Computed values

DFT-LDA predicts that Ag2SiSeTe2 (space group Cmc21) (remark: doubtful: it includes the strain energy of another functional's geometry) has a formation energy of -0.02 eV/atom.

rev-vdW-DF2 predicts that SnTe (space group P3m1) has a formation energy of -0.22 eV/atom. Measurements on SnTe (cubic, Fm-3m) find a formation enthalpy of -61.1 kJ/mol.

r2SCAN+U predicts that K3FeTa2O9 (space group P-3m1) has a formation energy of -2.37 eV/atom.

r2SCAN+U predicts that Li4MnGeO6 (space group C2) has a formation energy of -2.20 eV/atom.

r2SCAN meta-GGA predicts that K3PO3Se (space group P2_1/m) has a formation energy of -2.09 eV/atom.

r2SCAN+rVV10 predicts that KVBrCl6 (space group C2) has a formation energy of -1.34 eV/atom.

r2SCAN+rVV10 predicts that C10H18N4O2 (space group P2_12_12) has a formation energy of -0.22 eV/atom.

r2SCAN+rVV10 gives AgBi2Se3Cl (space group C2/m) a formation energy of -0.51 eV/atom.

r2SCAN+rVV10 predicts that Rb3UTe4 (space group P2/c) has a formation energy of -1.14 eV/atom.

optPBE-vdW predicts that Ru4PtCu3Al8 (space group Amm2) has a formation energy of -0.59 eV/atom.

r2SCAN meta-GGA gives K2Li2PbO4 (space group C2/m) a formation energy of -1.60 eV/atom.

r2SCAN+rVV10 gives ThP2S6 (space group P4_2/m) a formation energy of -0.99 eV/atom.

MS-PBEl gives Y2Au2Bi (space group P4/mbm) (remark: doubtful: it includes the strain energy of another functional's geometry) a formation energy of -0.94 eV/atom.

r2SCAN meta-GGA gives La2Co3ZnGe4 (space group P-4m2) a formation energy of -0.49 eV/atom.

r2SCAN meta-GGA predicts that Sc3Hf5N8 (space group R-3m) has a formation energy of -2.06 eV/atom.

r2SCAN meta-GGA predicts that Hf2NiAl3 (space group P6_3/mmc) has a formation energy of -0.58 eV/atom.